DFT results

Sn substituting for V in V4AlSe8 (F-43m) (1 in 8) was studied in PET-OMat-S (machine-learned potential), where its substitution energy equals 1.4 eV.